DFT results

PBEsol+DMFT predicts that Co<sub>4</sub>Ni<sub>5</sub>In [P4/mmm] has a Sommerfeld coefficient γ of 220.0 mJ/(mol K²).
PBEsol+DMFT predicts that the (11-20) facet of Ti<sub>4</sub>GeC<sub>2</sub>Bi [P-6m2] (thickness t = 4.7 Å) has a Sommerfeld coefficient γ of 10.504 mJ/(mol K²).
PBEsol+DMFT gives Sc<sub>4</sub>Fe [I4/m] a Sommerfeld coefficient γ of 10.850 mJ/(mol K²).
PBEsol+DMFT predicts that HfNiP [P6<sub>3</sub>/mmc] has a Sommerfeld coefficient γ of 4.377 mJ/(mol K²).
PBEsol+DMFT predicts that RuCoNi2 [Imm2] has a Sommerfeld coefficient γ of 30.240 mJ/(mol K²).
PBEsol+DMFT predicts that Nb<sub>7</sub>Mo [P4/mmm] has a Sommerfeld coefficient γ of 24.896 mJ/(mol K²).
PBEsol+DMFT predicts that WMoSi<sub>4</sub> [P4/mmm] has a Sommerfeld coefficient γ of 1.068 mJ/(mol K²).
PBEsol+DMFT gives ZrNb<sub>2</sub>MoS<sub>8</sub> [Pmm2] a Sommerfeld coefficient γ of 25.07 mJ/(mol K²).
PBEsol+DMFT gives Co<sub>7</sub>Al [Fm-3m] a Sommerfeld coefficient γ of 91.92 mJ/(mol K²).
PBEsol+DMFT predicts that Ni3Au [C2/m] has a Sommerfeld coefficient γ of 85.00 mJ/(mol K²).
PBEsol+DMFT gives Mg<sub>2</sub>TiTaN<sub>4</sub> [P2/m] a Sommerfeld coefficient γ of 5.032 mJ/(mol K²).
PBEsol+DMFT gives Mn3Al [P63/mmc] (on the lattice of Mn3Ga) a Sommerfeld coefficient γ of 60.44 mJ/(mol K²).
PBEsol+DMFT predicts that the (10-11) surface of Co2Ni3 [R-3m] (8.4 Å film) has a Sommerfeld coefficient γ of 125.10 mJ/(mol K²).
PBEsol+DMFT predicts that Co4Rh [I4/m] (at 4 GPa) has a Sommerfeld coefficient γ of 49.410 mJ/(mol K²).
PBEsol+DMFT gives Ni<sub>3</sub>Co<sub>4</sub>Ru [P4/mmm] a Sommerfeld coefficient γ of 105.44 mJ/(mol K²).
PBEsol+DMFT gives a (0001) film of TiGe2 (about 11 Å thick) a Sommerfeld coefficient γ of 4.728 mJ/(mol K²).